CoFe5 in P4/mmm was studied in r2SCAN meta-GGA, where its volume equals 11.6 Å³/atom.

GaCdAsS in R3m ((0001) plane strained biaxially by +1%) was studied in HSE06 hybrid DFT, where its calculated smallest direct gap equals 1.352 eV.

Rh4Tm3Ge13 in Pm-3n was studied in r2SCAN meta-GGA, where its formation energy equals -0.51 eV/atom.

Within r2SCAN meta-GGA, Al4Au3Sr in P4/mmm is found to have a colour CIELAB (L*) of 82, a colour CIELAB (a*) of 5, a colour CIELAB (b*) of 24 and a colour CIELAB (C*) of 25.

PdLaGe3 in I4mm was studied in r2SCAN meta-GGA, where its states at the Fermi level per eV per atom of its element (La 5d) equals 0.20, its states at the Fermi level per eV per atom of its element (La 4f) equals 0.092, its states at the Fermi level per eV per atom of its element (Pd 4d) equals 0.12, its states at the Fermi level per eV per atom of its element (Ge 4s) equals 0.038 and its states at the Fermi level per eV per atom of its element (Ge 4p) equals 0.19.

La3Rh2Pd2Ge4 in Immm was studied in r2SCAN meta-GGA, where its mean Bader basin volume (La) equals 21.8 Å³, its mean Bader basin volume (Rh) equals 23.7 Å³, its mean Bader basin volume (Pd) equals 19.4 Å³ and its mean Bader basin volume (Ge) equals 19.8 Å³.

Ge5F12 in P21/c was studied in r2SCAN+rVV10, where its bulk modulus equals 20 GPa.

Within r2SCAN meta-GGA, the Ru 3d photoelectron line of Ru2Bi2O7 pyrochlore (reference: ruthenium, in space group 194) is found to have a binding energy from the Fermi level of 280.42 eV, a binding energy shift of 0.42 eV, an initial state part of the shift of 0.83 eV and a screening part of the shift of -0.40 eV.